Computed values

[DFT-r2SCAN] orthorhombic Ba2Hf2Ge3O12 (P212121): unit cell volume (76 atoms) = 1117 Å³, volume per atom = 14.70 Å³
[BEEF-vdW] ZrH2S2 (C2/m): unit cell volume (Z = 2) = 210.2 Å³